SnAg₂CaS₄ (I4̄2m, tetragonal) | r²SCAN + SOC | S_undoped(900 K) with DOS scattering: -764 μV K⁻¹
BiBaSe₂F (P4/nmm, tetragonal) | r²SCAN + SOC (remark: The undoped crystal's own electrons and holes change the coefficient by 10 μV/K or more up to 10¹⁹ per cm³ at 600 K and up to 10²⁰ at 900 K, and the second set's often at heavier doping and lower temperature too. Those values, of which some even have their sign reversed, hang on the gap, and on giving electrons and holes the same relaxation time. r2SCAN usually makes a gap too narrow. HSE06 gives these bands a gap of 0.54 eV) | S_undoped(300 K) with DOS scattering: -639 μV K⁻¹ | S_undoped(600 K) with DOS scattering: -388 μV K⁻¹ | S_undoped(900 K) with DOS scattering: -272 μV K⁻¹
Sb₈Te₉ (R3̄m, rhombohedral) | r²SCAN + SOC (remark: The undoped crystal's own electrons and holes change the coefficient by 10 μV/K or more up to 10¹⁹ per cm³ at 300 K, up to 10²⁰ at 600 K and up to 10²⁰ at 900 K, and the second set's often at heavier doping and lower temperature too. Those values, of which some even have their sign reversed, hang on the overlap, and on giving electrons and holes the same relaxation time. r2SCAN can close a real gap. HSE06 gives these bands no gap) | S_undoped(300 K) with DOS scattering: 0 μV K⁻¹ | S_undoped(600 K) with DOS scattering: -25 μV K⁻¹
Cu₂SmLiP₂ (P3̄m1, trigonal) | HSE06 | S_undoped(300 K) with DOS scattering: -8 μV K⁻¹ | S_undoped(600 K) with DOS scattering: -13 μV K⁻¹ | S_undoped(900 K) with DOS scattering: -14 μV K⁻¹